First-principles data

Compound, Space group, Theory, Result
cesium nickel hydride (CsNiH), Cmcm, HSE06, unit-cell volume (Z = 4) 282.4 Å³; volume per atom 23.54 Å³
Ni3Sn, Fm-3m, revPBE, cell volume V 213.5 Å³; number of formula units Z 4
LaNi2SbN, Cmcm, HSE06, cell volume V 321.4 Å³; number of atoms in the cell 20
Cu₂Te₂Se, P1̄, r2SCAN, unit cell volume 243.8 Å³; number of formula units Z 2
intermetallic ScLa₂Zn₃, P4/mmm, HSE06, unit-cell volume 144.1 Å³; number of atoms in the cell 6
Ga₂In₂P₃As, R3m, PBEsol, unit cell volume (hexagonal axes) 561.1 Å³; number of atoms in the cell 24
AlInPAs, P3m1, BLYP, unit cell volume 104.5 Å³; number of formula units Z 1
SbSI, C2/m, MACE-MPA-0+D3(BJ) (machine-learned potential), volume of the unit cell 355.3 Å³; number of formula units Z 4
ZnSnAsP, I212121, r2SCAN, unit cell volume (Z = 4) 382.2 Å³
intermetallic La₃Ir₇Pd₂, R3̄m, HSE06, "unit-cell volume (hexagonal axes, 36 atoms) 659.5 Å³"
Pb2CdS2Se, C2/m, HSE06, unit-cell volume (24 atoms) 611.6 Å³; volume per atom 25.48 Å³
K₃MoO₅H, Cc, r2SCAN, conventional cell volume (Z = 4) 681.6 Å³